Simulation summary

Crystal & Symmetry & Case & Theory & Remark & Result \\
\hline
Hf$_{3}$Zr$_{3}$GeSb$_{2}$ & P$\bar{6}$2m & - & DFT (r2SCAN) & - & bulk modulus 128 GPa \\
SrNi$_{4}$O$_{8}$ & R$\bar{3}$m & neutral nickel vacancy defect (Vac$_{\mathrm{Ni}}$), lattice site 9d, (x, y, z) = (0.5, 0, 0.5), μ_Ni at the Ni-rich limit & r2SCAN+U & - & change of net moment 0.0 μB \\
Al-terminated V$_{2}$AlC(0001) (211 MAX type)/Cr(110) interface & - & - & r2SCAN+rVV10 & - & work of separation 3.95 J/m²; work of adhesion (at most twice the metal's surface energy) 3.95 J/m²; contact angle 74.9 degrees; spacing 2.28 Å \\
Ba$_{3}$LaMg$_{4}$ & P4/mmm & - & DFT (r2SCAN) & - & log moment slope with log volume 1.55; hydrostatic bulk modulus 19.8 GPa \\
Cu$_{2}$GaAlS$_{3}$Se & P1 & same cell size and shape as Cu$_{2}$InAlS$_{3}$Se & PET-MAD-S 1.6 (machine-learned potential) & - & lowest optical phonon at the zone centre (negative if imaginary) 69.70 cm⁻¹ \\
BaSrFe4O8 & P-31m & - & r2SCAN+U & - & mean Bader basin volume (Ba) 24.1 Å³; mean Bader basin volume (Sr) 17.4 Å³; mean Bader basin volume (Fe) 9.8 Å³; mean Bader basin volume (O) 16.0 Å³ \\
HfGeS & P4/nmm & - & PBEsol with spin–orbit coupling & - & resistivity rise at 300 K 0.37 % per K; resistivity at 77 K 2.9 μΩ cm; resistivity of 8nm wire along best of three axes at 300 K 51 μΩ cm; current weighted mean free path at 300 K 16 nm; Drude lifetime at 300 K 24 fs; electronic thermal conductivity by Wiedemann Franz at 300 K 33 W/(m K) \\
BaPb$_{2}$S$_{3}$ & Immm & - & r2SCAN+rVV10 & - & field gradient Vzz (Ba) -5.87 ×10²¹ V/m²; field gradient's asymmetry (Ba) 0.71; quadrupole coupling size (Ba) 33.5 MHz; highest NQR line (Ba) 18.1 MHz; field gradient Vzz (Pb) 4.93 ×10²¹ V/m²; field gradient's asymmetry (Pb) 0.09 \\
PtGeO$_{4}$ & C2/m & T = 600 K & r2SCAN+rVV10 & - & lattice thermal conductivity 25 W/(m K); isotopically pure lattice thermal conductivity 25 W/(m K); lattice thermal conductivity in 100 nm grains 15 W/(m K); lattice thermal diffusivity 7.3 mm²/s; isochoric heat capacity 3.35 MJ/(m³ K); heat capacity weighted anharmonic linewidth percent of frequency 1.7 \\
Ti$_{2}$PtAl$_{3}$ & Cmmm & - & DFT (r2SCAN) & - & shear modulus 83.1 GPa; Young's modulus 209 GPa; Poisson ratio 0.26; density 6.69 g/cm³; hydrostatic bulk modulus 144 GPa; universal anisotropy index 0.69 \\
Cr$_{3}$Ni$_{2}$C & P4$_{1}$32 & - & DFT (r2SCAN) & - & bulk modulus 155 GPa \\
Sn$_{4}$AsTe$_{2}$Se & P2/m & - & r2SCAN+rVV10 & - & states at the Fermi level per eV per atom of its element (Se 4p) 0.19 \\
Y2Ti2O5Se2 & I4/mmm & - & r2SCAN with spin–orbit coupling & The undoped crystal's own electrons and holes change the coefficient by 10 μV/K or more up to 10¹⁹ per cm³ at 600 K and up to 10²⁰ at 900 K, and the second set's often at heavier doping and lower temperature too. Those values, of which some even have their sign reversed, hang on the gap, and on giving electrons and holes the same relaxation time. r2SCAN usually makes a gap too narrow. HSE06 gives these bands a gap of 1.13 eV & undoped Seebeck coefficient with scattering by density of states (300 K) 407 μV/K; undoped Seebeck coefficient with scattering by density of states (600 K) 133 μV/K \\
Ta4AuC2P & P-6m2 & - & DFT (r2SCAN) & - & reflectance (450 nm) 44 %; reflectance (550 nm) 53 %; reflectance (633 nm) 55 %; reflectance (650 nm) 55 % \\
HgZnTe2 & Cm & - & r2SCAN with spin–orbit coupling & The undoped crystal's own electrons and holes change the coefficient by 10 μV/K or more up to 10¹⁸ per cm³ at 600 K and up to 10¹⁹ at 900 K, and the second set's often at heavier doping and lower temperature too. Those values, of which some even have their sign reversed, hang on the gap, and on giving electrons and holes the same relaxation time. r2SCAN usually makes a gap too narrow. HSE06 gives these bands a gap of 0.72 eV & undoped Seebeck coefficient (third, 300 K) -453 μV/K; undoped Seebeck coefficient (third, 600 K) -224 μV/K; undoped Seebeck coefficient (third, 900 K) -153 μV/K \\
La$_{7}$Co$_{2}$Ag$_{2}$ & Imm2 & - & DFT (r2SCAN) & - & colour CIELAB (L*) 82; colour CIELAB (a*) 1; colour CIELAB (b*) 3; colour CIELAB (C*) 3 \\